## rhombohedral ZnSnF6 in #148
r2SCAN meta-GGA results
energy above the convex hull: 0.0 meV atom⁻¹
cohesive energy (E_coh): 3.94 eV atom⁻¹
calculated density: 4.66 g/cm³
formation energy per atom including spin-orbit coupling: -2.685 eV atom⁻¹

## monoclinic K3CeNp2Te6 in #12
r2SCAN+rVV10 results
energy above the convex hull: 0.0 meV atom⁻¹
cohesive energy (E_coh): 4.17 eV atom⁻¹
calculated density: 5.58 g/cm³
formation energy per atom including spin-orbit coupling: -1.467 eV atom⁻¹

## Fr2TlNbO4 in I-4
r2SCAN meta-GGA results
energy above the convex hull: 46 meV atom⁻¹
calculated density: 6.67 g/cm³
formation energy per atom including spin-orbit coupling: -2.056 eV atom⁻¹

## PbPrO2Cl in P21/m
r2SCAN meta-GGA results
remark: 4f levels left out
energy above the convex hull: 18 meV atom⁻¹
calculated density: 6.16 g/cm³
formation energy per atom including spin-orbit coupling: -2.457 eV atom⁻¹

## Ba2TmCu3O6 in P4/mmm
r2SCAN+U results
remark: 4f levels left out
energy above the convex hull: 0.0 meV atom⁻¹
calculated density: 6.96 g/cm³
total magnetic moment without the 4f contribution: 0.00 μB per formula unit

## orthorhombic CaPbMn2F8 in #65
r2SCAN+U results
energy above the convex hull: 69 meV atom⁻¹
calculated density: 4.55 g/cm³
formation energy per atom including spin-orbit coupling: -3.084 eV atom⁻¹

## rhombohedral LiSr3TaO6 in #167
r2SCAN meta-GGA results
energy above the convex hull: 0.0 meV atom⁻¹
cohesive energy (E_coh): 5.99 eV atom⁻¹
calculated density: 5.85 g/cm³
formation energy per atom including spin-orbit coupling: -3.080 eV atom⁻¹

## α-MnS in #225
r2SCAN meta-GGA results
energy above the convex hull: 45 meV atom⁻¹
cohesive energy (E_coh): 4.17 eV atom⁻¹
calculated density: 4.19 g/cm³
experiment: cohesive energy 4.01 eV per atom (heats of formation), density 3.99 g/cm³ (cubic, theoretical density)